{"compound": "Na2K2SSe", "space_group": "P4mm", "method": "DFT (PBEsol)", "E_f [eV/atom]": -0.89}